Computed values

At the r2SCAN+rVV10 level, melt-quenched amorphous Hf0.53Y0.47O1.513N0.168 (remark: a learned potential made the glass) shows a volumetric mass density of 7.50 g/cm^3.
According to r2SCAN+DMFT at 600 K with a fixed double counting, Li4NiCuN2 [P-3m1] (double counting: fixed, bands: r2scan, kelvin: 600) has a minimum of the magnetic-ion character at the VBM and at the CBM (DMFT, 0 if gapless or if the gap is set by a wide band) of 58 %.